Computed values

[r²SCAN+U] BiCr2IrO8 (Cmmm): unit cell volume (24 atoms) = 264.2 Å³
[MACE-MPA-0 (machine-learned potential)] Hf2TaVGe2 (Immm, No. 71): unit cell volume (12 atoms) = 208.2 Å³, volume per atom = 17.35 Å³
[r2SCAN] Na3LuF6 (R3): unit cell volume (hexagonal axes, 30 atoms) = 423.9 Å³
[r2SCAN] Li5Y5Al4Si2P4N20 (I-4, No. 82): unit cell volume = 862.4 Å³, number of formula units Z = 2
[r²SCAN+U] HgMn3O6 (C2/m, No. 12): unit cell volume (40 atoms) = 483.6 Å³
[HSE06] Ti3O (R-3c, No. 167): unit cell volume (hexagonal axes, Z = 6) = 321.5 Å³, volume per atom = 13.39 Å³
[r2SCAN] La3Zn2 (Immm, No. 71): unit cell volume (Z = 2) = 282.5 Å³, volume per atom = 28.25 Å³
[PET-OMat-S (machine-learned potential)] ZrHf2SiO8 (Imm2): unit cell volume (24 atoms) = 277.6 Å³, volume per atom = 11.57 Å³
[PET-MAD-S 1.6+D3(BJ) (machine-learned potential)] LiYI4 (C2/m, No. 12): unit cell volume (Z = 2) = 436.4 Å³
[r²SCAN+rVV10] C8H6ClFO3 (P2_1, No. 4): unit cell volume (76 atoms) = 806.4 Å³, volume per atom = 10.61 Å³
[GFN1-xTB (tight binding)] V6C3O (R3, No. 146): unit cell volume (hexagonal axes, 30 atoms) = 304.5 Å³
[revPBE+D3] cementite (iron carbide) (Pnma, No. 62): unit cell volume (16 atoms) = 146.6 Å³
[MACE-MPA-0 (machine-learned potential)] CuCr2S4 (copper thiochromite) (C2/m, No. 12) (remark: not the ground state): unit cell volume (Z = 2) = 236.4 Å³, volume per atom = 16.88 Å³
[r²SCAN+rVV10] Pd (R-3m): unit cell volume (hexagonal axes) = 132.8 Å³, number of atoms in the cell = 9
[r2SCAN] BaGe2 (barium digermanide) (P4_332, No. 212): unit cell volume = 334.7 Å³, number of atoms in the cell = 12
[GFN1-xTB (tight binding)] Cu2ZnBr4 (P-42m, No. 111): unit cell volume = 189.1 Å³, number of atoms in the cell = 7